Y2Rh3In (P-3m1) by G0W0@r2SCAN → τe at 2 eV (G₀W₀) 7.5 fs, inelastic mean free path (IMFP) of 2 eV electrons from G₀W₀ 2.0 nm, inelastic mean free path (IMFP) of 5 eV electrons from G₀W₀ 0.8 nm, quasihole lifetime at 2 eV from one-shot GW 10.3 fs, G0W0 hole inelastic mean free path at 2 eV 1.6 nm
amorphous Cu50Mo50 by r2SCAN (remark: a learned potential made the glass; the alloy has partly unmixed; some cells are partly ordered; not converged) → S(300 K) 3.0 μV K⁻¹
C15b CaMgNi4 by r2SCAN → mean atomic spin moment of nickel including its induced spin density 0.34 μB
Nb3SeI6Br (P3m1) by r2SCAN+rVV10 → V/N 30.6 Å^3/atom
Na2(O2)Cl (C2/m) by r2SCAN → EFG Vzz (Na) -0.56 ×10²¹ V/m², sodium electric field gradient (EFG) asymmetry parameter 0.95, Na quadrupolar coupling constant CQ (absolute value) 1.40 MHz, frequency of the uppermost Na NQR line 0.796 MHz, EFG Vzz (Cl) 0.70 ×10²¹ V/m², chlorine electric field gradient (EFG) asymmetry parameter 0.37
V2IBr3 (C2/m) by r2SCAN+U+rVV10 shifted to the HSE06 gap → direct optical absorption onset E_onset at 1 μm⁻¹ 4.01 eV, calculated absorption onset relative to the band gap 0.16 eV, direct optical absorption onset E_onset at 10 μm⁻¹ 5.32 eV, absorption coefficient at 589 nm from direct transitions 0.00 per μm, photovoltaic efficiency limit of a 0.5 μm film from direct optical transitions 0.0 %
tetragonal Mn2Sb (P4/nmm) by r2SCAN → mean Bader effective charge QB of Mn 0.49 e, mean Bader effective charge QB of Sb -0.97 e
Pd3Ge (P6_3/mmc) by MS-PBEl (remark: doubtful: it includes the strain energy of another functional's geometry) → ΔEf -0.38 eV atom⁻¹
TiCuAl (P-62m) by r2SCAN → Al quadrupolar coupling constant CQ (absolute value) 4.52 MHz, frequency of the uppermost Al NQR line 1.27 MHz
Fe2Rh3Pt4 (C2/m) by r2SCAN → maximum spin moment within an atomic sphere 3.44 μB
Cs2LiAl3F12 (R-3m) by r2SCAN → per cent change in a-axis length for a unit-cell volume change of 1 per cent 0.24, % change in c per 1% change in cell volume 0.52
PrLuO3 perovskite, evaluated at temperature T = 300 K by r2SCAN → phonon frequency at 50% of cumulative κ_lat (grain size 100 nm) 62 cm-1, phonon frequency at 90% of cumulative κ_lat (grain size 100 nm) 310 cm-1
Ag4InGa3 (Imm2) by r2SCAN → silver 4d occupation number per atom 9.8, normalized first moment of the occupied Ag 4d projected density of states about EF -5.22 eV, indium 5s occupation number per atom 1.2, normalized first moment of the occupied In 5s projected density of states about EF -5.63 eV, indium 5p occupation number per atom 2.2, normalized first moment of the occupied In 5p projected density of states about EF -3.66 eV
Mg3BN3(10-10) [P6_3/mmc]/MoO3(100) [Pnma] interface by r2SCAN+rVV10 with HSE06 band edges → valence band lineup (film measured from the substrate) 2.35 eV, conduction band lineup (film measured from the substrate) 1.73 eV
CsYCdSe3 (Cmcm) by r2SCAN+rVV10 → magnetic moment 0.00 Bohr magnetons per atom
Sr3FeN3 (P63/m) by r2SCAN → second-order elastic constant C11 99.2 GPa, second-order elastic constant C12 25.6 GPa, second-order elastic constant C13 42.2 GPa, second-order elastic constant C33 142 GPa, second-order elastic constant C44 34.3 GPa
α-N (Pa-3), at a pressure of 2 GPa by LDA → effective mass of electrons 1.15 mₑ
BeCdSn2As4 (I-4), C substitutional on As (C_As) by r2SCAN+rVV10 with HSE06 band edges → E(0/1-) - E_VBM 0.02 eV, E_CBM - E(0/1-) 0.81 eV
V2Ru3Ge2 (R3m) by HSE06 → clamped-ion dielectric permittivity ε(∞) 27.7, index of refraction (n) 5.27, birefringence Δn 0.109, reflectance R (hν < Eg) 0.463, αel 21.7 Å³ per formula unit
BaCuPaS4 (P2_1/m) by r2SCAN + spin-orbit coupling → SOC-induced valence-band spin splitting 0.00 meV, VB spin-splitting coefficient α 0.00 eV Å, conduction-electron spin splitting 0.00 meV, spin-splitting coefficient α for conduction electrons 0.00 eV Å
Ga3P2Sb (I-4m2), +1.6% biaxial strain parallel to (001) by r2SCAN → V/N 23.3 Å^3/atom
VSe2 (R-3m) by r2SCAN+rVV10 → L* 70, CIELAB a* 2, CIE b* 13, C*ab 13
Sr6Se5S (C2/m), free carriers (electrons) by HSE06 + spin-orbit coupling → (PF/τ)_max (300 K) 10 ×10¹⁰ W/(m K² s), (PF/τ)_max (600 K) 28 ×10¹⁰ W/(m K² s), (PF/τ)_max (900 K) 47 ×10¹⁰ W/(m K² s)
YSeI (Pmmn), -2% biaxial strain in the (001) plane by optB88-vdW → frequency of the lowest Γ-point optical mode (negative values denote imaginary frequencies) 40.52 cm-1